Task: estimate the r2SCAN result for La4GeSi3 (space group Cm).
Answer: energy above hull 10 meV/atom, cohesive energy 5.04 eV/atom and density 5.67 g/cm³

Q: What does SevenNet-l3i5 (machine-learned potential) give for the Ni-Ag compound NiAg<sub>3</sub> (space group No. 194)?
A: The lowest optical phonon at the zone centre (negative if imaginary) is 70.13 cm⁻¹.

Task: estimate the r2SCAN result for the palladium titanium oxide Pd<sub>2</sub>TiO<sub>6</sub> (space group No. 136).
Answer: net magnetic moment 0.0 μB per atom

Q: What does r2SCAN+rVV10 give for Br<sub>6</sub>HgKSb (space group No. 149)?
A: The electron density of states mass is 0.68 m_e, the effective density of conduction states at 300 K is 1.4e+19 per cm³, the distance to the next conduction band is 1.18 eV, the hole mass is 3.3 m_e, the hole density of states mass is 4.4 m_e and the effective density of valence states at 300 K is 2.4e+20 per cm³.